{"formula": "CrB-type YGe", "xc": "Meep, on r²SCAN", "extinction ratio of the wire-grid polarizer at 365 nm [dB]": 33.0, "WGP transmittance T at λ = 365 nm [%]": 65}